Ba2YMn3O7 [Pmmm]
functional: r2SCAN+U
unit cell volume (13 atoms): 180.8 Å³
volume per atom: 13.91 Å³

PaOI₃ [C2/m]
functional: r2SCAN+rVV10
unit cell volume (Z = 4): 695.6 Å³

Nb2CO2 [P-3m1]
functional: r2SCAN+rVV10
cell volume (Z = 1): 58.40 Å³

NiAs-type AlAs
functional: DFT-r2SCAN
conventional cell volume (Z = 2): 72.28 Å³
volume per atom: 18.07 Å³

W₃ReS₆Se₂ [P3m1]
functional: PBE+D3(BJ)
cell volume V (Z = 1): 213.6 Å³

BaAg3Cd2 [Cmmm]
functional: DFT-r2SCAN
volume of the unit cell: 289.8 Å³
number of formula units Z: 2
volume per atom: 24.15 Å³

Cs₃PdH₇ [P4/mbm]
functional: DFT-r2SCAN
unit cell volume: 439.3 Å³
number of formula units Z: 2

Li₃Ag₃Sb₂S₆ [P1]
functional: r2SCAN+rVV10
volume of the conventional unit cell (Z = 1): 289.2 Å³

Cs₂ZnSnTe₄ [I4̄2m]
functional: r2SCAN+SOC
unit-cell volume (16 atoms): 627.5 Å³

OsSe2 [Pnnm]
functional: PET-MAD-S 1.6 (machine-learned potential)
cell volume (6 atoms): 111.5 Å³

YGaSc₃InN₆ [Cm]
functional: AM05
cell volume (24 atoms): 283.8 Å³

HfTiB₄ [P6/mmm]
functional: DFT-r2SCAN
volume of the unit cell: 55.20 Å³
number of atoms in the cell: 6

NbS [P6̄m2]
functional: MS2
unit cell volume (2 atoms): 30.90 Å³

CoB₂O₄ [C2/c]
functional: DFT-PBEsol
remark: not the ground state
cell volume V (28 atoms): 214.0 Å³

MgAlInSiO6 [R3]
functional: DFT-HSE06
unit cell volume (hexagonal axes): 287.3 Å³
number of atoms in the cell: 30

CoCu₈ [I4/mmm]
functional: DFT-PBEsol
unit-cell volume (Z = 2): 201.6 Å³